CAM-B3LYP predicts that CuBa2TeO6 [#12] (single point on the r2SCAN geometry) has a calculated minimum direct band gap of 6.72 eV.

optB88-vdW predicts that GaZn2AgTe4 [#121] (remark: doubtful: it includes the strain energy of another functional's geometry) has a formation enthalpy of -0.34 eV per atom.

DFT (LDA) predicts that ZnNiHfMg [#216] (using the MgHfPtZn cell parameters) has a frequency of the lowest Γ-point optical mode (negative values denote imaginary frequencies) of 88.55 cm⁻¹.

DSH gives tetragonal FeBiO3 (uniaxial [100] strain of +3%) (remark: doubtful: the step to a band edge, which was taken from another method's bands, may not hold here) a calculated E_g of 3.35 eV.

DFT-r2SCAN predicts that Sn2ZnCuBa2 [#187] has a real dielectric function ε_1(633 nm) of -4.1 and an Im(ε) at 633 nm of 9.5.

r2SCAN+rVV10 gives PuY2Tl3Se6 [#12] a band center ε_5f − E_VBM of occupied Pu states of -0.60 eV, a Se 4p orbital occupancy per atom of 4.6 and a band center ε_4p − E_VBM of occupied Se states of -2.52 eV.

DFT-r2SCAN predicts that Pt5Ge [#2] has an unscreened free-electron (Drude) plasma energy of 5.16 eV, a minimum unscreened plasma energy over polarizations of 4.69 eV, a plasmonic figure of merit −ε′/ε″ at 633 nm of 0.41, a total solar absorptance of an opaque surface of 33 %, a VLT (10 nm film) of 21 % and a width of the hyperbolic frequency range of 0.00 eV.

DFT-r2SCAN gives ZnCaSr [#62] a mean formation energy of a set of vacancies of 1.11 eV.

optB88-vdW gives MoNbN2 [#166] (at 12 GPa) a DOS near E_F (about ±0.2 eV) of 0.666 states/eV per atom and a mean Fermi velocity ⟨v_F⟩ of 5.236 10⁵ m/s.

r2SCAN with HSE06 band edges gives a N vacancy defect (Vac_{N}) in InMg2PN4 [#31] (site multiplicity 4, Wyckoff letter b, coordinates 0.21, 0.82, 0.1) a transition level ε(0/1-) measured from the VBM of 3.01 eV and a transition level ε(0/1-) measured down from the CBM of 0.21 eV.

DFT-r2SCAN predicts that Sn4In3CaBa2 [#115] has a Fermi-level density of states of 0.49 per eV per atom.

AM05 predicts that ordered Sr0.5Ca0.5Sb2 [#2] has a DOS near E_F (about ±0.4 eV) of 0.318 states/eV per atom.